* SbOBr (space group Pnma): r2SCAN+D3 unit cell volume 298.1 Å³, number of formula units Z 4
* UAl3 (space group Pm-3m): r2SCAN+rVV10 unit cell volume (Z = 1) 78.20 Å³
* CaSO4 (space group I222): PBE0 unit cell volume (60 atoms) 848.4 Å³
* N (space group P2₁): DFT-LDA (remark: doubtful) unit cell volume (4 atoms) 67.56 Å³
* BaSr₂ThSe₇ (space group Imm2): r2SCAN+rVV10 unit cell volume 658.7 Å³, number of atoms in the cell 22
* Mo₃Pb (space group Pm3̄n): DFT (PBEsol) unit cell volume (8 atoms) 133.9 Å³
* PbSn₄S₅ (space group I4/mmm): DFT (PBE) unit cell volume 518.5 Å³, number of formula units Z 2
* InCu3O2 (space group R-3m): WC unit cell volume (hexagonal axes) 277.8 Å³, number of atoms in the cell 18
* NaCl-type RbBr: r2SCAN meta-GGA unit cell volume (8 atoms) 332.0 Å³
* HgCd₃STe₃ (space group R3m): MACE-MPA-0 (machine-learned potential) unit cell volume (hexagonal axes) 820.1 Å³, number of atoms in the cell 24, volume per atom 34.17 Å³
* ScInN2 (space group P-3m1): PET-OMat-S+D3(BJ) (machine-learned potential) unit cell volume 143.6 Å³, number of atoms in the cell 12
* Cs2La4Th2Ge5Se7 (space group P1): DFT (PBEsol) unit cell volume (20 atoms) 623.0 Å³
* SrNi₉P₅ (space group P6₃/mmc): r2SCAN meta-GGA unit cell volume 386.1 Å³, number of atoms in the cell 30
* SnO2 (space group P6422): rigid-ion Morse (force field) unit cell volume (Z = 3) 216.3 Å³
* C3Si5 (space group P3m1): DFT (PBE) unit cell volume 98.90 Å³, number of atoms in the cell 8, volume per atom 12.36 Å³
* TiSiN2O (space group Cc): SevenNet-0+D3(BJ) (machine-learned potential) unit cell volume 283.1 Å³, number of atoms in the cell 20, volume per atom 14.16 Å³
* SnSc₆Te₁₀ (space group R3̄m): rVV10 unit cell volume (hexagonal axes) 1583 Å³, number of atoms in the cell 51
* K₂MgF₄ (space group I4/mmm): r2SCAN+rVV10 unit cell volume 202.4 Å³, number of atoms in the cell 14
* V₃W₆Mo₂ (space group C2/m): r2SCAN meta-GGA unit cell volume (22 atoms) 332.9 Å³
* PdNi2CuIn6 (space group Pm): DFT (PBEsol) unit cell volume (10 atoms) 182.7 Å³, volume per atom 18.27 Å³
* Ti3Ge (space group Pm-3n): r2SCAN meta-GGA unit cell volume (8 atoms) 127.8 Å³
* SnGe₂Se₂Te (space group P3m1): DFT (PBE) unit cell volume (6 atoms) 159.5 Å³, volume per atom 26.58 Å³
* Al₃InP₄ (space group P4̄3m): DFT-LDA unit cell volume 168.9 Å³, number of formula units Z 1, volume per atom 21.11 Å³
* La₂O₃ (space group Pbcn): DFT (PBEsol) unit cell volume 335.6 Å³, number of atoms in the cell 20, volume per atom 16.78 Å³